{"compound": "hexagonal MgV₂Se₃", "space_group": "P6₃/mmc", "method": "r2SCAN+rVV10", "magnetic moment [μB/formula unit]": 0.00}
{"compound": "triclinic Ba₂GaO₃", "space_group": "P1̄", "method": "DFT (r2SCAN)", "magnetic moment [μB/formula unit]": 0.00}
{"compound": "rhombohedral RbLiLu₂Te₄", "space_group": "R3̄m", "method": "DFT (r2SCAN)", "magnetic moment [μB per formula unit]": 0.00}
{"compound": "cubic Dy₂CdO₄", "space_group": "Fd3̄m", "method": "DFT (r2SCAN)", "remark": "4f moments left out", "net magnetic moment [μB/formula unit]": 0.00}
{"compound": "tetragonal TiCrH₄", "space_group": "I4₁/amd", "method": "DFT (r2SCAN)", "magnetic moment [μB per formula unit]": 0.00}
{"compound": "K6Ba6In5AlP12", "space_group": "P2/c", "method": "r2SCAN+rVV10", "magnetic moment per formula unit [μB]": 0.00}
{"compound": "orthorhombic InSbS₃", "space_group": "Cmc2₁", "method": "r2SCAN+rVV10", "total spin moment [μB per formula unit]": 0.00}
{"compound": "Fe4AlSi3", "space_group": "P4/mmm", "method": "DFT-PBEsol", "total magnetic moment per formula unit [μB]": 0.00}
{"compound": "tetragonal ZnGa₂S₄", "space_group": "I4̄2d", "method": "DFT (r2SCAN)", "total spin moment [μB/formula unit]": 0.00}
{"compound": "orthorhombic Cu₃GaTe₄", "space_group": "Pmn2₁", "method": "r2SCAN+rVV10", "net magnetic moment [μB per formula unit]": 0.00}
{"compound": "HfCr2N3", "space_group": "I4/mmm", "method": "DFT (r2SCAN)", "remark": "another spin order may be lower", "magnetic moment [μB per formula unit]": 5.70}
{"compound": "monoclinic Cu₂Mn₃O₈", "space_group": "C2/m", "method": "r2SCAN+rVV10", "magnetic moment per formula unit [μB]": 0.00}
{"compound": "triclinic AlPaBr₄Cl₃F", "space_group": "P1", "method": "DFT (r2SCAN)", "M_tot per f.u. [μ_B]": 0.00}
{"compound": "orthorhombic Fe₃Pt₄Ga", "space_group": "Pmmm", "method": "DFT (LDA)", "net magnetic moment [μB/formula unit]": 9.35}
{"compound": "orthorhombic GeSi₉", "space_group": "C222₁", "method": "r2SCAN+rVV10", "total magnetic moment [μB per formula unit]": 0.00}
{"compound": "orthorhombic MnSbS₂Cl", "space_group": "Pnma", "method": "sX-LDA", "remark": "not the ground state", "net magnetic moment [μB per formula unit]": 5.0}
{"compound": "tetragonal Rb₂FeBr₅", "space_group": "I4mm", "method": "DFT-PBEsol", "remark": "not the ground state", "magnetic moment per formula unit [μB]": 5.00}
{"compound": "Ho4B2O9", "space_group": "C2", "method": "DFT-PBE", "remark": "4f moments left out", "magnetic moment per formula unit [μB]": 0.00}
{"compound": "triclinic Cs₃AgAl₄O₈", "space_group": "P1̄", "method": "DFT (r2SCAN)", "M_tot per f.u. [μ_B]": 0.00}
{"compound": "cubic Laves phase SrIr₂", "method": "DFT (r2SCAN)", "total spin moment [μB per formula unit]": 0.5}
{"compound": "tetragonal CoFeAl", "space_group": "I4mm", "method": "DFT-PBEsol", "remark": "another spin order may be lower", "total spin moment [μB per formula unit]": 3.15}
{"compound": "rhombohedral NiRhF₆", "space_group": "R3̄", "method": "DFT (LDA)", "total magnetic moment [μB per formula unit]": 2.89}
{"compound": "monoclinic LiTmF₄", "space_group": "P2₁/m", "method": "DFT (r2SCAN)", "remark": "4f moments left out", "total spin moment [μB/formula unit]": 0.00}
{"compound": "tetragonal CrThN₂", "space_group": "P4/mmm", "method": "DFT (r2SCAN)", "total spin moment [μB per formula unit]": 0.00}